First-principles data

r²SCAN+rVV10 gives triclinic C10H8ClN3O2Zn (P-1) a mean Bader atomic volume of zinc of 10.9 Å3, a mean Bader atomic volume of carbon of 9.4 Å3, a mean Bader atomic volume of oxygen of 16.7 Å3, a mean Bader atomic volume of nitrogen of 11.6 Å3, a mean Bader atomic volume of hydrogen of 6.0 Å3 and a mean Bader atomic volume of chlorine of 33.7 Å3.
r2SCAN predicts that cubic Ra2SmBiO6 (Fm-3m) (remark: 4f levels left out) has an energy above the ground-state hull of 0.0 meV/atom, a density ρ of 8.90 g/cm3 and a formation energy E_f calculated with spin–orbit coupling (SOC) of -2.525 eV/atom.